DFT results

## Hg4Te2SeS (I-42m)
r2SCAN+rVV10 results
remark: has imaginary modes
frequency of the most unstable phonon mode: -14 1/cm

## ordered Cd0.5Hg0.5Se (R3m)
r2SCANh results
computed energy band gap: 0.53 eV

## ferroelectric LiTaO3 (R3c), interstitial H
HSE06 results
transition level (+/-) above E_v: 4.69 eV
transition level (+/-) below E_c: 0.72 eV

## Na2MgPdH6 (P4/mmm)
r2SCAN results
resistivity–mean free path product along the worst axis: 670 ×10⁻¹⁶ Ω m²

## L12 ScPd3
HSE12s results
N(E) within ~0.4 eV of E_F: 0.358 states/eV per atom

## Ag2HgGeS4 (I-42m)
HSE06 results
clamped-ion dielectric permittivity ε(∞): 6.59
RI: 2.57
birefringence Δn: 0.042
reflectivity below the band gap: 0.193
electronic polarizability: 28.8 Å³ per formula unit

## Nb2VMo2 (R-3m)
r2SCAN results
electric field gradient (EFG) V_zz at niobium nuclei: -2.48 ×10²¹ V/m²
η_Q(Nb): 0.00
absolute value of the nuclear quadrupole coupling constant of niobium: 19.2 MHz
maximum niobium nuclear quadrupole resonance (NQR) frequency: 3.20 MHz
electric field gradient (EFG) V_zz at vanadium nuclei: 0.87 ×10²¹ V/m²
η_Q(V): 0.00

## TaNiGe (Pnma)
r2SCAN results
ω_p: 2.89 eV
rms electron group velocity at E_F: 3.22 ×10⁵ m/s
ρ_0 × λ: 19.6 ×10⁻¹⁶ Ω m²
lowest plasma frequency ω_p: 2.60 eV
Drude plasma energy (maximum over directions): 3.38 eV
ρλ product along the best axis: 14.3 ×10⁻¹⁶ Ω m²

## BaZr2Bi2 (I4/mmm)
r2SCAN+rVV10 results
bulk elastic modulus: 50 GPa

## AlTaS4 (P2/m)
r2SCAN+rVV10 results
ΔE_hull: 47 meV per atom
E_coh per atom: 5.17 eV atom⁻¹
ρ: 4.56 g/cc
heat of formation with spin-orbit effects included: -1.100 eV atom⁻¹

## ZnBeSe2 (Pmc21)
r2SCAN results
G: 40.0 GPa
E: 101 GPa
transverse contraction ratio: 0.26
ρ: 4.86 g/cc
B: 71.5 GPa
elastic anisotropy (universal index): 0.20

## Fd-3m Si(110) deposited on R-3m SrCN2(01-12)
r2SCAN+rVV10 with HSE06 band edges results
barrier height for holes going from the film to the substrate: 3.05 eV
barrier height for electrons going from the substrate to the film: -0.242 eV

## BiBO3 (P21/c), interstitial O
HSE06 results
remark: further charges may be stable
transition level (0/2-) above E_v: 1.11 eV
transition level (0/2-) below E_c: 3.32 eV

## ZrMoSe4 (Pmmn), on the lattice of ZrMoS4
HSE06 results
N(E) within ~0.4 eV of E_F: 0.318 states/eV per atom

## LiZrGa (P4/nmm)
the relaxation of a second structure type (r2SCAN) results
change in DFT band gap on going to the half-Heusler structure: 0.00 eV
volume change on transformation to the half-Heusler structure: 11.2 %

## AgCuF3 (Pbam)
r2SCAN+U results
volume: 12.5 Å³/atom

## CuTeSe3 (P-1)
r2SCAN+rVV10 results
distance between the nearest copper and selenium atoms: 2.38 Å
distance between the nearest tellurium and selenium atoms: 2.51 Å

## Pd8GeBi2 (Immm)
r2SCAN results
ω_p: 4.46 eV
rms electron group velocity at E_F: 5.68 ×10⁵ m/s
ρ_0 × λ: 14.7 ×10⁻¹⁶ Ω m²
lowest plasma frequency ω_p: 3.52 eV
Drude plasma energy (maximum over directions): 5.37 eV
ρλ product along the best axis: 10.4 ×10⁻¹⁶ Ω m²

## Ni2P (Fm-3m)
r2SCAN results
average Bader charge of Ni: 0.21 e
average Bader charge of P: -0.41 e

## Fe3Ni2N (P4132)
r2SCAN results
distance between the nearest iron and nitrogen atoms: 1.96 Å
closest Ni–Ni contact distance: 2.33 Å

## TaRuSi (P-62m)
r2SCAN results
interband contribution to ε_2 at 0.5 eV: 49
interband contribution to ε_2 at 0.75 eV: 53
interband contribution to ε_2 at 1 eV: 28
interband contribution to ε_2 at 1.25 eV: 29
interband contribution to ε_2 at 1.5 eV: 23
interband contribution to ε_2 at 2 eV: 28

## GdCr2Ge2C (P4/mmm)
r2SCAN results
maximum local magnetic moment: 7.02 Bohr magnetons
magnetisation μ_0M: 0.00 T
absolute value of the spin polarization at E_F: 0.00 %
ferromagnetic stabilization energy relative to the lowest competing magnetic order: -7 meV per magnetic atom

## Co3GaGe2 (P6/mmm)
r2SCAN results
interband contribution to ε_2 at 0.5 eV: 88
interband contribution to ε_2 at 0.75 eV: 44
interband contribution to ε_2 at 1 eV: 31
interband contribution to ε_2 at 1.25 eV: 26
interband contribution to ε_2 at 1.5 eV: 19
interband contribution to ε_2 at 2 eV: 14

## thallium chromate (Pnma)
r2SCAN results
average Bader charge of Tl: 0.85 e
average Bader charge of Cr: 2.15 e
average Bader charge of O: -0.96 e

## Tl2UCl5F (Cm)
r2SCAN+rVV10 results
magnetisation μ_0M: 0.092 T

## layered antiperovskite Li7O2Br3 (I4/mmm)
PBEsol results
E_f: -1.78 eV atom⁻¹

## Sr2SnPbO6 (Cm)
vdW-DF results
remark: doubtful
m_h* (harmonic average over directions): 4.292 m_e

## HfSnS2Te2 (Imma), +1.2% biaxial strain in the (001) plane
r2SCAN results
unit-cell parameter a: 7.942 Å
b-axis length: 8.176 Å
cell length c: 10.50 Å
ρ: 6.005 g/cc
average nearest-neighbor distance: 2.661 Å
minimum first-shell distance around Te: 2.895 Å

## ordered ScTe0.2Se0.8 (Immm)
r2SCAN results
C44: 24.0 GPa
C55: 84.1 GPa
C66: 24.4 GPa

## LaPdBr (P-3m1)
r2SCAN+rVV10 results
absolute value of the nuclear quadrupole coupling constant of bromine: 16.8 MHz
maximum bromine nuclear quadrupole resonance (NQR) frequency: 8.40 MHz

## Ba2Ag5Zn5 (Pmmm)
r2SCAN results
colour parameter L*: 88
CIE a*: 0.00
CIELAB b*: 2
C* value in CIELAB color space: 2

## ordered Sn0.5Si0.5Se2 (P-42c)
r2SCAN + spin-orbit coupling results
remark: The undoped crystal's own electrons and holes change the coefficient by 10 μV/K or more up to 10¹⁸ per cm³ at 600 K and up to 10¹⁹ at 900 K, and the second set's often at heavier doping and lower temperature too. Those values, of which some even have their sign reversed, hang on the gap, and on giving electrons and holes the same relaxation time. r2SCAN usually makes a gap too narrow. HSE06 gives these bands a gap of 1.22 eV
undoped electrical conductivity over relaxation time at 600 K: 0.0097 ×10¹⁸ per Ω m s
undoped electrical conductivity over relaxation time at 900 K: 0.17 ×10¹⁸ per Ω m s